AsZr2 (space group P4/nmm)
functional: PBEsol
average DOS within approximately ±0.4 eV of the Fermi level: 0.597 states/eV per atom

CaScAu4Al2 (space group R-3m), neutral Au vacancy (10-fold site), 32-atom cell
functional: LDA
average DOS within approximately ±0.4 eV of the Fermi level: 0.418 states/eV per atom

Ni3Pd3Sn2 (space group P21/m), +3% shear strain between [001] and [010]
functional: r2SCAN
average DOS within approximately ±0.4 eV of the Fermi level: 0.658 states/eV per atom
E_strained − E_unstrained: 2.516 meV atom⁻¹
shearing stress: 1.829 GPa

Rh2Sb (space group Pnma), neutral missing Rh atom (site 2 of 2), 24-atom cell
functional: HSE06
average DOS within approximately ±0.4 eV of the Fermi level: 0.441 states/eV per atom

Mn4NbTi3 (space group Fmmm)
functional: r2SCAN
average DOS within approximately ±0.4 eV of the Fermi level: 1.029 states/eV per atom

Nb4VCrC2N4 (space group Cm), +3% biaxial strain in the (100) plane
functional: optB88-vdW
average DOS within approximately ±0.4 eV of the Fermi level: 0.417 states/eV per atom

C2IrTa4 (space group Cmcm), neutral missing Ta atom (4-fold site), 42-atom cell
functional: r2SCAN
average DOS within approximately ±0.4 eV of the Fermi level: 0.459 states/eV per atom